Simulation summary

Formula & Space group & Functional & Remark & Result \\
\hline
Y3InSe6 & Cmc21 & r2SCAN+rVV10 & - & volume of the conventional unit cell 1062 Å³; number of formula units Z 4; volume per atom 26.54 Å³ \\
ErIr2In & P63/mmc & DFT-r2SCAN & - & unit cell volume (8 atoms) 155.2 Å³ \\
ZrOSe & P4/nmm & PET-OMat-S (machine-learned potential) & - & unit-cell volume (6 atoms) 91.42 Å³ \\
In6TeSSe4 & Cm & PBE+D3(BJ) & - & unit cell volume 710.1 Å³; number of formula units Z 2 \\
LiCdNiF6 & P-31c & PBE+U & - & cell volume (18 atoms) 221.6 Å³ \\
Ag2CuAl3 & P3m1 & PET-MAD-S 1.6 (machine-learned potential) & - & unit cell volume (Z = 1) 93.49 Å³ \\
Hf2PtN & Cmcm & DFT-r2SCAN & - & unit cell volume (16 atoms) 238.6 Å³; volume per atom 14.91 Å³ \\
Lu2Cr2C3 & C2/m & DFT-r2SCAN & - & cell volume 177.9 Å³; number of formula units Z 2; volume per atom 12.71 Å³ \\
Al3B2NP4 & R3m & PET-MAD-S 1.6 (machine-learned potential) & - & cell volume (hexagonal axes) 436.3 Å³; number of atoms in the cell 30 \\
NbCoSi & F-43m & DFT (LDA) & - & unit-cell volume 169.4 Å³; number of formula units Z 4 \\
K2Ga3 & I4/mmm & vdW-DF-cx & - & unit cell volume 550.9 Å³; number of atoms in the cell 20 \\
CaCu2In & R-3m & MACE-MPA-0 (machine-learned potential) & - & unit cell volume (hexagonal axes) 256.3 Å³; number of atoms in the cell 12 \\
AlCu & P-6m2 & vdW-DF2 & - & unit-cell volume (Z = 1) 29.07 Å³ \\
LaScPt2 & Amm2 & DFT-PBEsol & - & cell volume V (8 atoms) 170.4 Å³ \\
MgB2C2 & Ibam & DFT-r2SCAN & - & conventional cell volume 182.2 Å³; number of formula units Z 4 \\
Y2ScGaN4 & Cmmm & DFT-r2SCAN & - & cell volume V 206.8 Å³; number of formula units Z 2 \\
BaNi(CO3)2 & R-3 & DFT-r2SCAN & - & unit-cell volume (hexagonal axes, 30 atoms) 366.9 Å³; volume per atom 12.23 Å³ \\
V5Pb & Cmmm & DFT-PBEsol & - & cell volume V (Z = 2) 174.3 Å³ \\
stannous sulfate & Pnma & r2SCAN+rVV10 & - & volume of the conventional unit cell (Z = 4) 331.4 Å³; volume per atom 13.81 Å³ \\
strontium cyanamide & Pnnm & DFT-r2SCAN & - & cell volume V (Z = 6) 403.9 Å³ \\
Ta3Nb2Ag & P4/mmm & MS0 & - & conventional cell volume 105.4 Å³; number of formula units Z 1 \\
SrW2O6 & C2/m & r2SCANh & - & conventional cell volume 250.7 Å³; number of atoms in the cell 18 \\
neptunium bismuthide & Fm-3m & DFT-PBEsol & - & conventional cell volume 246.0 Å³; number of formula units Z 4 \\
TaTiSi2 & Pmc21 & PET-OMat-S (machine-learned potential) & - & volume of the conventional unit cell 120.9 Å³; number of atoms in the cell 8 \\
SrPdS2O & Cmcm & HISS+SOC & doubtful: it relaxed to a cell whose proportions differ from the given one's by over 8% & cell volume V 382.8 Å³; number of atoms in the cell 20; volume per atom 19.14 Å³ \\
La2ScFeO6 & P4/mmm & DFT (LDA) & - & unit cell volume 116.5 Å³; number of formula units Z 1 \\
quartz-type gallium arsenate & - & RPBE & - & conventional cell volume (18 atoms) 278.1 Å³ \\
CaCu5-type LaCu5 & P6/mmm & DFT-PBE & - & unit-cell volume 96.49 Å³; number of atoms in the cell 6 \\
cadmium sulphide & R3m & PET-OMAD-S+D3(BJ) (machine-learned potential) & - & unit-cell volume (hexagonal axes) 576.9 Å³; number of formula units Z 12 \\
Na3Mn2PaTe6 & C2/m & r2SCAN+rVV10 & - & unit-cell volume 692.9 Å³; number of formula units Z 2 \\
Ti2O3(SO4) & Cccm & DFT-r2SCAN & - & unit-cell volume (40 atoms) 521.2 Å³ \\
Sc2SeSCl2 & Pmm2 & PET-OMat-S+D3(BJ) (machine-learned potential) & - & cell volume V (Z = 1) 140.7 Å³ \\